DFT results

Tl4CdHgSe4 [P2/m, no. 10] was studied in HSE06, where its energy of mixing from Tl2HgSe2 and Tl2CdSe2 in the Pbam structure equals 0.046 meV/atom.